Computed values

lead(II) orthovanadate (Pb3V2O8) (R-3m) by r²SCAN -> calculated derivative of the smallest direct gap with respect to ln V -0.58 eV, bulk modulus −V(∂P/∂V) 88.1 GPa
As2CoO4 (P4_2/m) by r2SCAN+U -> calculated derivative of the smallest direct gap with respect to ln V 2.93 eV, volume scaling exponent of the magnetic moment 0.01, bulk modulus −V(∂P/∂V) 65.1 GPa
orthorhombic perovskite barium hafnium sulfide by r²SCAN -> calculated derivative of the smallest direct gap with respect to ln V 1.83 eV, bulk modulus −V(∂P/∂V) 79.8 GPa
cadmium carbodiimide (CdCN2) (R-3m) by r²SCAN -> calculated derivative of the smallest direct gap with respect to ln V -3.36 eV, bulk modulus −V(∂P/∂V) 91.0 GPa
AlFeHfRh (F-43m) by r²SCAN -> calculated derivative of the smallest direct gap with respect to ln V -0.96 eV, volume scaling exponent of the magnetic moment 10.6, bulk modulus −V(∂P/∂V) 176 GPa
L21 AlFe2Nb by r²SCAN -> calculated derivative of the smallest direct gap with respect to ln V 2.59 eV, bulk modulus −V(∂P/∂V) 227 GPa
NiO6PdPt2 (Cmmm) by r2SCAN+U -> calculated derivative of the smallest direct gap with respect to ln V -3.62 eV, volume scaling exponent of the magnetic moment 0.02, bulk modulus −V(∂P/∂V) 218 GPa